Calculated properties

* C2/c SrAl4O7(100) on P42/mnm MnO2(100): r2SCAN+rVV10 interfacial work of separation 0.873 J m⁻², shortest nearest-neighbour distance across the interface 1.89 Å, interfacial dipole energy -3.84 eV